Computed values

[spin-polarised G0W0@r2SCAN (with PBEsol+U's spin-orbit coupling added)] tetragonal spinel zinc manganite, start: r²SCAN: spin–orbit-corrected G₀W₀(r²SCAN) bandgap = 2.55 eV, CBM spin splitting (G0W0+SOC, r²SCAN starting point) = 0.00 eV, spin-orbit-corrected offset of the lowest empty d level above E_C in single-shot GW starting from r2SCAN = 0.00 eV